PdCu6Au [P-6m2] | r2SCAN meta-GGA | unscreened plasma energy of free electrons: 6.87 eV | least unscreened plasma energy over polarisations: 6.44 eV | plasmonic quality −ε1/ε2 at 633 nm: 0.81 | sunlight absorbed by an opaque piece: 27 % | daylight through a 10 nm film: 31 % | width of hyperbolic range: 0.00 eV
trigonal CsTl$_{3}$Se$_{2}$O$_{6}$ [P-3] | r2SCAN shifted to the HSE06 gap with spin–orbit coupling | refractive index at long wavelengths: 2.02 | electronic permittivity: 4.09 | refractive index at 589 nm: 2.10 | birefringence at long wavelengths: 0.068 | birefringence at 589 nm: 0.059 | Abbe number: 18
I4/mcm Ni2B(211) on R-3m GeSb2Te4(0001) | r2SCAN+rVV10 | shortest distance across: 2.45 Å | interface dipole: 0.880 eV
rhombohedral PaOCl [R-3m] | r2SCAN+rVV10 shifted to the HSE06 gap | refractive index at 589 nm (across c): 2.54 | refractive index at 589 nm (along c): 3.18
wurtz-kesterite Ag$_{2}$ZnSiS$_{4}$(010)/rhombohedral YI$_{3}$(0001) junction | r2SCAN+rVV10 with HSE06 band edges | valence offset (film less substrate): 0.138 eV | conduction offset (film less substrate): -0.261 eV
monoclinic Sb$_{3}$O$_{4}$F [Cc] | r2SCAN meta-GGA | r2SCAN gap without the coupling: 2.97 eV
Sc7InN8 [Cmmm] | r2SCAN meta-GGA | lowest optical phonon at the zone centre (negative if imaginary): 150.6 cm⁻¹ | mean lattice thermal conductivity at 300 K: 16.79 W/(m K) | mean lattice thermal conductivity at 300 K with a single isotope of each element: 16.80 W/(m K)
tetragonal SnY$_{2}$La [P4mm] | HSE06 hybrid DFT | computed band gap: 0.0 eV
Mo4S3Se3Te2 [P3m1] | r2SCAN+rVV10 | lowest optical phonon at the zone centre (negative if imaginary): 16.51 cm⁻¹
In6GaAlP8 [R3m] | r2SCAN meta-GGA | lowest optical phonon at the zone centre (negative if imaginary): 30.22 cm⁻¹ | mean lattice thermal conductivity at 300 K: 30.06 W/(m K) | lattice thermal conductivity across the c axis at 300 K: 33.84 W/(m K) | lattice thermal conductivity along the c axis at 300 K: 22.51 W/(m K) | mean lattice thermal conductivity at 300 K with a single isotope of each element: 30.29 W/(m K)
TlSrAcBr6 [P-31c] | r2SCAN+rVV10 | energy above hull: 107 meV/atom | cohesive energy: 3.88 eV/atom | density: 4.60 g/cm³ | formation energy with spin-orbit coupling: -1.960 eV/atom
triclinic SnIn$_{5}$Sb$_{3}$Te [P1] | r2SCAN meta-GGA | free path beyond which half of the heat is carried at 300 K by the Boltzmann equation in r2SCAN: 157.0 nm | share of the heat-carrying phonons' scattering that is by four-phonon collisions at 300 K by the Boltzmann equation in r2SCAN: 16.0 %
monoclinic NiNa$_{4}$SeO$_{6}$ [C2] | HSE06 hybrid DFT | computed band gap: 3.3 eV
3C-SiC [F-43m], B on C's site next to a vacancy of Si | HSE06 hybrid DFT (remark: B_C–v_Si(+1) can rearrange into a lower defect; v_Si(+1) can rearrange into a lower defect; v_Si can rearrange into a lower defect) | binding energy (positive if they attract) (Fermi level at the valence band's top): 1.80 eV
monoclinic CuPtPd$_{4}$ [P2/m] | r2SCAN meta-GGA | states at the Fermi level: 1.19 per eV per atom
rhombohedral Pd$_{2}$Mg$_{2}$CaGe$_{2}$ [R-3m] | r2SCAN meta-GGA | states at the Fermi level: 0.78 per eV per atom